Crystal	Space group	System	measured	Theory	Remark	Result
CaGeNSr₂	P4/mmm, No. 123	-	-	r²SCAN+rVV10	-	imaginary part of the interband dielectric function at 0.5 eV 15; imaginary part of the interband dielectric function at 0.75 eV 18; imaginary part of the interband dielectric function at 1 eV 9.0; imaginary part of the interband dielectric function at 1.25 eV 3.6; imaginary part of the interband dielectric function at 1.5 eV 2.2; imaginary part of the interband dielectric function at 2 eV 1.6
FeO₃Si	Pbca, No. 61	-	-	r²SCAN+U	-	average Bader volume per Fe atom 10.0 Å3; average Bader volume per Si atom 2.8 Å3; average Bader volume per O atom 14.1 Å3
CaGePt	Imm2, No. 44	at 4.5 GPa	-	r2SCAN	-	lowest zone-center optical phonon frequency (negative if imaginary) 81.73 cm-1
Ge₃IrLa	I4mm, No. 107	-	-	r2SCAN	-	phonon cutoff energy 34 meV
Co₄Fe₃Pd	Pm, No. 6	-0.75% biaxial strain in the (001) plane	-	PET-OMat-S (machine-learned potential)	-	E_strain 0.476 meV/atom; average of the two in-plane principal stresses (tension taken as positive) -0.863 GPa
NbP₂Ta	Imm2, No. 44	-	-	r2SCAN	-	real permittivity ε′ at 633 nm 13; Im(ε) at 633 nm 20
S₆SiZn₄	Cc, No. 9	-	-	r2SCAN	-	n-type DOS effective mass 0.27 m₀; effective density of states in the conduction band at 300 K 3.6e+18 per cm³; energy separation between the two lowest conduction bands 0.99 eV; effective mass (holes) 0.96 m₀; valence-band density-of-states effective mass 1.0 m₀; effective valence band density of states (300 K) 2.5e+19 per cm³
C₃La₂Ni₅	P4/mbm, No. 127	n-type carriers	-	r²SCAN+SOC	The undoped crystal's own electrons and holes change the coefficient by 10 μV/K or more up to 10²¹ per cm³ at 300 K, up to 10²¹ at 600 K and up to 10²¹ at 900 K, and the second set's often at heavier doping and lower temperature too. Those values, of which some even have their sign reversed, hang on the overlap, and on giving electrons and holes the same relaxation time. r2SCAN can close a real gap	max. power factor/τ (T = 300 K) 4.7 ×10¹⁰ W/(m K² s); max. power factor/τ (T = 600 K) 4.3 ×10¹⁰ W/(m K² s); max. power factor/τ (T = 900 K) 3.5 ×10¹⁰ W/(m K² s)
In₂Pd	I4/mcm, No. 140	-	-	BLYP	-	near-Fermi-level density of states (DOS, window half-width ≈ 0.4 eV) 0.442 states/eV per atom; Γ-point frequency of the computational cell's topmost phonon branch 145.7 cm-1
Mn2Rh3Ge	-	(010) film, about 13 Å thick (on the ordered crystal's own axes), with Cr for the outermost Mn	-	r2SCAN	-	net magnetic moment μ 1.45 μB per atom
Ga₂IrMn (101) surface	I4/mmm, No. 139	-	-	r2SCAN	-	E_vac − E_F 3.85 eV
Ag₂BiS₄Sb	Imma, No. 74	-	-	r2SCAN	-	average electron effective mass 0.29 m₀
Be₂BiP₃Si₂	C2, No. 5	-	-	HSE06	-	formation enthalpy -0.19 eV/atom
monolayer WS2 on Cu(111)	-	-	-	r²SCAN+rVV10	-	energy per unit area to separate the interface into unrelaxed slabs 0.857 J m⁻²; out-of-plane spacing between the 2D layer and the electrode 2.39 Å; WF of the contact 4.93 eV; vacuum level shift on adding the 2D layer -0.533 eV
Pm-3m SrTiO3(100) on F-43m GaAs(100), fit 2	-	-	the interface of GaAs with SrTiO3: valence band offset 2.5 eV (GaAs's edge is the higher, film, oxide grown by MBE, XPS), conduction band offset 0.6 eV (in size, film, MBE oxide, XPS)	r²SCAN+rVV10	this method missed its lab check	valence band lineup (SrTiO₃ measured from GaAs) -2.08 eV; conduction band lineup (SrTiO₃ measured from GaAs) -0.75 eV
K8At5Br3	R-3m	interstitial H	-	r²SCAN+rVV10 with HSE06 band edges	-	ZPL energy for electron capture by the +1 charge state 2.07 eV; reorganisation energy λ for electron capture by a centre of charge +1 1.91 eV
Cu₅MgY₄	P4/mmm, No. 123	-	-	r2SCAN	-	imaginary part of the interband dielectric function at 0.5 eV 86; imaginary part of the interband dielectric function at 0.75 eV 45; imaginary part of the interband dielectric function at 1 eV 26; imaginary part of the interband dielectric function at 1.25 eV 18; imaginary part of the interband dielectric function at 1.5 eV 12; imaginary part of the interband dielectric function at 2 eV 9.5
MgBe4Te4S	P3m1	carriers: holes	-	PBEsol, with the gap widened to HSE06's	-	electronic part of the relative permittivity after widening the bandgap to that of HSE06 6.2; static dielectric constant with the band gap corrected to the HSE06 value 8.0
MoO₆PbSe	P1̄, No. 2	-	-	r2SCAN	-	per-atom electron population of the occupied Pb(6s) states 1.9; band center ε_6s − E_VBM of occupied Pb states -5.07 eV; per-atom electron population of the occupied Pb(6p) states 0.8; band center ε_6p − E_VBM of occupied Pb states -3.57 eV; per-atom electron population of the occupied Mo(4d) states 3.4; band center ε_4d − E_VBM of occupied Mo states -4.50 eV
Rh₂SrZn₂	I4/mmm, No. 139	-	-	r2SCAN	-	formation enthalpy -0.35 eV/atom
melt-quenched amorphous AlInSnOx (Al:In:Sn = 38:36:26)	-	-	-	r2SCAN	a learned potential made the glass	static relative permittivity 12.638
CsMnS₃	P1̄, No. 2	at 300 K	-	r²SCAN+rVV10	-	frequency at 50% cumulative lattice thermal conductivity for 100 nm grains 37 cm-1; frequency at 90% cumulative lattice thermal conductivity for 100 nm grains 189 cm-1
Ca₃MnSe₈Y₃	R3̄m, No. 166	-	-	r²SCAN+rVV10	-	largest magnetic moment from the spin density integrated over an atomic sphere 4.48 μB
MgO₃Zr	R3c, No. 161	at 600 K	-	r2SCAN	-	third-order anharmonic force in classically sampled thermal configurations as a percent of the harmonic force 21; % of heat-carrying phonon scattering from 4ph processes 7; coherences' conductivity κ_C as a percentage of total lattice thermal conductivity 12
AgZn2GaO4	I-42m	Ag on Zn's site	-	r²SCAN with HSE06 band edges	-	number of unpaired spins in charge state 0 1; number of unpaired spins in charge state -1 0.00
Eu₂MoO₈V	I4̄, No. 82	-	-	r2SCAN	-	volume magnetization μ_0M 0.96 T; spin polarization P at the Fermi energy 100 %
Ge₂Ni₂Y₃	Immm, No. 71	-	-	r2SCAN	-	hyperbolic bandwidth 0.00 eV; average interband ε₂ between 800 and 2500 nm 32
RbGaH4	F-43m	-0.5% biaxial strain in the (111) plane	-	PBEsol	-	E_strain 0.050 meV/atom; average of the two in-plane principal stresses (tension taken as positive) -0.095 GPa
Au₃MgPd₃	P6₃/m, No. 176	-	-	HSE06	-	near-Fermi-level density of states (DOS, window half-width ≈ 0.4 eV) 0.222 states/eV per atom
interface between Mo₃Ge and Si(100)	-	-	-	r2SCAN	-	interfacial energy σ 1.39 J m⁻²
AsTeZr	Immm, No. 71	-	-	r²SCAN+rVV10	-	net magnetic moment μ 0.00 μB per atom
NiPt₃Zn	C2/m, No. 12	-	-	r2SCAN	-	unsigned quadrupole coupling constant (QCC) of Zn 5.17 MHz; highest Zn NQR frequency 1.55 MHz